trigonal Bi2ZnAuLa (P3m1) / DFT-r2SCAN / volume of the conventional unit cell: 149.3 Å³ / number of formula units Z: 1
tetragonal Pt35Pd4Mg (I4/m) / DFT-r2SCAN / volume of the conventional unit cell: 1218 Å³ / number of atoms in the cell: 80 / volume per atom: 15.22 Å³
monoclinic Ba4Zn2As2BiSb (Pm) / SevenNet-0 (machine-learned potential) / volume of the conventional unit cell (10 atoms): 369.7 Å³
RuCo2Ag (P3m1) / SevenNet-0 (machine-learned potential) / volume of the conventional unit cell: 54.04 Å³ / number of formula units Z: 1